First-principles data

monoclinic ScGaAl2N4 (Cm) by DFT (PBE) -> unit cell volume 191.6 Å³, number of formula units Z 2, volume per atom 11.97 Å³